[r²SCAN] Bi₂Au₃Pd₄ (C2/m): reflectance (450 nm) = 49 %, reflectance (550 nm) = 56 %, reflectance (633 nm) = 59 %, reflectance (650 nm) = 59 %
[r²SCAN] Pt2Mo-type Ni₂Mo: reflectance (450 nm) = 65 %, reflectance (550 nm) = 63 %, reflectance (633 nm) = 59 %, reflectance (650 nm) = 59 %
[r²SCAN] Sc6IrGe2 (P-62m): reflectance (450 nm) = 42 %, reflectance (550 nm) = 42 %, reflectance (633 nm) = 41 %, reflectance (650 nm) = 42 %
[r²SCAN] SnTa₂Zr (Cmcm): reflectance (450 nm) = 48 %, reflectance (550 nm) = 51 %, reflectance (633 nm) = 52 %, reflectance (650 nm) = 53 %
[r²SCAN] CuPt₅Mg₄ (P4/mmm): reflectance (450 nm) = 59 %, reflectance (550 nm) = 60 %, reflectance (633 nm) = 62 %, reflectance (650 nm) = 62 %
[r²SCAN] Pd₅YCaP₂ (P4/mmm): reflectance (450 nm) = 52 %, reflectance (550 nm) = 58 %, reflectance (633 nm) = 61 %, reflectance (650 nm) = 61 %
[r²SCAN] YNiAs2 (P4/nmm): reflectance (450 nm) = 43 %, reflectance (550 nm) = 49 %, reflectance (633 nm) = 55 %, reflectance (650 nm) = 56 %
[r²SCAN] Sc2CuAg (P4/mmm): reflectance (450 nm) = 34 %, reflectance (550 nm) = 37 %, reflectance (633 nm) = 50 %, reflectance (650 nm) = 51 %
[r²SCAN] Al₅Ni₂Zr (I4/mmm): reflectance (450 nm) = 46 %, reflectance (550 nm) = 49 %, reflectance (633 nm) = 51 %, reflectance (650 nm) = 52 %
[r²SCAN] AlCo₂Ge₂ (P3̄m1): reflectance (450 nm) = 42 %, reflectance (550 nm) = 47 %, reflectance (633 nm) = 48 %, reflectance (650 nm) = 48 %
[r²SCAN] Zn₁₆PtZr₂ (R3m): reflectance (450 nm) = 49 %, reflectance (550 nm) = 49 %, reflectance (633 nm) = 53 %, reflectance (650 nm) = 54 %
[r²SCAN] AuAg₈Pt₂ (C2/m): reflectance (450 nm) = 55 %, reflectance (550 nm) = 62 %, reflectance (633 nm) = 68 %, reflectance (650 nm) = 68 %
[r²SCAN] Na2CdSn (P63/mmc): reflectance (450 nm) = 58 %, reflectance (550 nm) = 55 %, reflectance (633 nm) = 47 %, reflectance (650 nm) = 47 %
[r²SCAN] AlZnRh₂ (P4/mmm): reflectance (450 nm) = 49 %, reflectance (550 nm) = 48 %, reflectance (633 nm) = 50 %, reflectance (650 nm) = 50 %
[r²SCAN+rVV10] Ti₂SeS₃ (Pm): reflectance (450 nm) = 24 %, reflectance (550 nm) = 43 %, reflectance (633 nm) = 47 %, reflectance (650 nm) = 46 %
[r²SCAN] BaMgAuZn2 (Imm2): reflectance (450 nm) = 57 %, reflectance (550 nm) = 60 %, reflectance (633 nm) = 73 %, reflectance (650 nm) = 75 %
[r²SCAN] parkerite-type Bi₂Ni₃Se₂: reflectance (450 nm) = 50 %, reflectance (550 nm) = 51 %, reflectance (633 nm) = 52 %, reflectance (650 nm) = 53 %
[r²SCAN] RhRuLa₄ (C2/c): reflectance (450 nm) = 48 %, reflectance (550 nm) = 49 %, reflectance (633 nm) = 51 %, reflectance (650 nm) = 53 %
[r²SCAN] ScZrPTe (R3m): reflectance (450 nm) = 37 %, reflectance (550 nm) = 37 %, reflectance (633 nm) = 39 %, reflectance (650 nm) = 41 %
[r²SCAN] AlGaAg₂Sr (P4/nmm): reflectance (450 nm) = 68 %, reflectance (550 nm) = 77 %, reflectance (633 nm) = 76 %, reflectance (650 nm) = 77 %
[r²SCAN] La2NbIr3Ge4 (P-4m2): reflectance (450 nm) = 47 %, reflectance (550 nm) = 47 %, reflectance (633 nm) = 49 %, reflectance (650 nm) = 50 %
[r²SCAN] TiTaW4 (Cmmm): reflectance (450 nm) = 52 %, reflectance (550 nm) = 55 %, reflectance (633 nm) = 57 %, reflectance (650 nm) = 58 %
[r²SCAN] PdNiLa₃ (P2₁/m): reflectance (450 nm) = 52 %, reflectance (550 nm) = 59 %, reflectance (633 nm) = 63 %, reflectance (650 nm) = 63 %
[r²SCAN+rVV10] AuIrBa₄I₂ (P2/m): reflectance (450 nm) = 25 %, reflectance (550 nm) = 20 %, reflectance (633 nm) = 21 %, reflectance (650 nm) = 21 %
[r²SCAN] Tb5Ge3B (P63/mcm): reflectance (450 nm) = 41 %, reflectance (550 nm) = 44 %, reflectance (633 nm) = 45 %, reflectance (650 nm) = 45 %
[r²SCAN] In₃Cu₈Zr (R3m): reflectance (450 nm) = 59 %, reflectance (550 nm) = 65 %, reflectance (633 nm) = 69 %, reflectance (650 nm) = 70 %
[r²SCAN] Ga₃AgPt₄Sr₂ (P4̄m2): reflectance (450 nm) = 48 %, reflectance (550 nm) = 56 %, reflectance (633 nm) = 60 %, reflectance (650 nm) = 61 %
[r²SCAN] Ti2SbS (R3m): reflectance (450 nm) = 51 %, reflectance (550 nm) = 51 %, reflectance (633 nm) = 54 %, reflectance (650 nm) = 55 %
[r²SCAN] MoNbTa₁₄ (Cmmm): reflectance (450 nm) = 45 %, reflectance (550 nm) = 41 %, reflectance (633 nm) = 49 %, reflectance (650 nm) = 53 %
[r²SCAN+rVV10] LaBi2Cu2O4Se2 (I4/mmm): reflectance (450 nm) = 23 %, reflectance (550 nm) = 25 %, reflectance (633 nm) = 24 %, reflectance (650 nm) = 23 %
[r²SCAN] Al₂Ni₇Sc₃ (R3̄m): reflectance (450 nm) = 52 %, reflectance (550 nm) = 55 %, reflectance (633 nm) = 62 %, reflectance (650 nm) = 64 %
[r²SCAN] SnPt₁₅Mg₄ (P4/mmm): reflectance (450 nm) = 65 %, reflectance (550 nm) = 64 %, reflectance (633 nm) = 64 %, reflectance (650 nm) = 64 %